Computed values

K4Na2PBi (space group P-6m2) by PET-OMat-S (machine-learned potential) -> V/N 36 Å³/atom
scandium tantalum nitride (Sc4TaN5) (space group C2/m) by r²SCAN with the coupling to phonons -> linear specific heat coefficient at the r2SCAN level 6.82 mJ/(mol K²)
KBSe2 (space group R-3c) by r²SCAN+rVV10 -> E_form -0.8 eV/atom
strontium lanthanum aluminum oxide (SrLa2AlO) (space group P4/mmm) by r²SCAN+rVV10 -> shear modulus of elasticity 41.2 GPa, E 102 GPa, lateral contraction ratio ν 0.23, crystallographic density Dx 5.27 g/cc, bulk modulus of elasticity 62.9 GPa, universal anisotropy 0.04